Si1−xGex (x = 0.25)/Si1−xSnx (x = 0.09375) on a (110) Si0.75Ge0.25 substrate was studied in HSE06+SOC, where its calculated E_g(Si0.75Ge0.25) equals 1.035 eV. InxAl1−xN (x = 0.25)/InxGa1−xN (x = 0.375) on a (0001) ZnO substrate was studied in HSE06+SOC, where its calculated E_g(In0.25Al0.75N) equals 3.556 eV and its calculated E_g(In0.375Ga0.625N) equals 1.871 eV.